- Sc4Co3RuC8 [I-42m, tetragonal]: DFT-PBEsol unit cell volume 327.8 Å³, number of formula units Z 2
- Cu2CoGa [Fm-3m, cubic]: PET-OMat-S (machine-learned potential) unit cell volume 193.5 Å³, number of atoms in the cell 16
- Hf2V [C2/m, monoclinic]: PET-OMat-S (machine-learned potential) unit cell volume (Z = 4) 232.9 Å³
- K3WS4 [I-43m, cubic]: DFT (LDA) cell volume 407.9 Å³, number of formula units Z 2
- GaTe [R3m]: rev-vdW-DF2 unit cell volume (hexagonal axes) 366.8 Å³, number of formula units Z 6
- AgSi2P3 [Cmc21, orthorhombic]: r2SCAN+rVV10 volume of the unit cell 462.7 Å³, number of formula units Z 4
- KCuS2 [C2/c, monoclinic]: DFT (r2SCAN) unit-cell volume 432.5 Å³, number of atoms in the cell 16, volume per atom 27.03 Å³
- VZrCN [P4/mmm]: PET-OMat-S (machine-learned potential) cell volume (Z = 1) 44.09 Å³, volume per atom 11.02 Å³
- DyYFe4 [F-43m]: DFT (r2SCAN) volume of the unit cell (24 atoms) 394.6 Å³
- In2AsSb [I-42d, tetragonal]: DFT (r2SCAN) cell volume V 507.3 Å³, number of formula units Z 4, volume per atom 31.70 Å³
- Ge4S3Se [I4/mmm, tetragonal]: PET-MAD-S 1.6 (machine-learned potential) volume of the conventional unit cell 328.9 Å³, number of atoms in the cell 16, volume per atom 20.56 Å³
- B20 MnSi: B3LYP unit-cell volume 106.8 Å³, number of atoms in the cell 8
- K3NbTe2S2 [Fmm2, orthorhombic]: r2SCAN+rVV10 conventional cell volume (Z = 4) 1086 Å³, volume per atom 33.93 Å³
- YNi2Ge2 [P4/nmm, tetragonal]: MACE-MPA-0 (machine-learned potential) unit cell volume (10 atoms) 161.7 Å³
- chalcopyrite CuGaS2 [I-42d]: revTPSS unit cell volume (Z = 4) 300.0 Å³
- SmNiGa4 [Cmcm, orthorhombic]: DFT (r2SCAN) cell volume 412.8 Å³, number of formula units Z 4